DFT results

Compound	Space group	Theory	Result
Pd14BiPbAs4	Cmmm, No. 65	MS-B86bl	unit cell volume (Z = 2) 668.9 Å³
Fe5CoNi4	P4/m	DFT-r2SCAN	unit-cell volume (10 atoms) 112.5 Å³; volume per atom 11.25 Å³
InAl3P2Sb2	P-4m2	DFT-HSE06	volume of the unit cell 207.8 Å³; number of formula units Z 1; volume per atom 25.97 Å³
Co2NiPt3Cu6	C2/m, No. 12	DFT-HSE06	unit cell volume (Z = 2) 314.8 Å³; volume per atom 13.12 Å³
InAl3O6	R3, No. 146	DFT-PBE	cell volume V (hexagonal axes) 292.0 Å³; number of atoms in the cell 30
NaLiC2	C2/c, No. 15	PET-OMat-S (machine-learned potential)	volume of the unit cell 241.0 Å³; number of formula units Z 4; volume per atom 15.06 Å³
Zr2Nb	I4/mmm, No. 139	HSE03+SOC	volume of the unit cell 127.5 Å³; number of atoms in the cell 6; volume per atom 21.25 Å³
Cd3HgAs8	C222	PET-OMat-S (machine-learned potential)	volume of the conventional unit cell 645.0 Å³; number of formula units Z 2
Tl3Sb2AsTe6	C2/m, No. 12	r²SCAN+rVV10	conventional cell volume (24 atoms) 773.8 Å³
PtNiCu6	P4/mmm, No. 123	EAM (force field)	cell volume V 93.07 Å³; number of atoms in the cell 8
Al4GeSnO10	Amm2, No. 38	SevenNet-0+D3(BJ) (machine-learned potential)	unit cell volume 337.8 Å³; number of atoms in the cell 32
Mg2ZnS2Se	Cmc21	DFT-PBEsol	conventional cell volume 540.6 Å³; number of formula units Z 4; volume per atom 22.52 Å³
HfZnGa2	P4/mmm, No. 123	MS2	unit cell volume 63.77 Å³; number of formula units Z 1; volume per atom 15.94 Å³
LaZn3Si	I4mm, No. 107	DFT-PBEsol	cell volume V 181.9 Å³; number of atoms in the cell 10
In	R-3m, No. 166	DFT (LDA)	volume of the conventional unit cell (hexagonal axes) 75.75 Å³; number of atoms in the cell 3; volume per atom 25.25 Å³
WMoRuNi	Pmm2, No. 25	MACE-MPA-0 (machine-learned potential)	unit-cell volume 56.52 Å³; number of atoms in the cell 4; volume per atom 14.13 Å³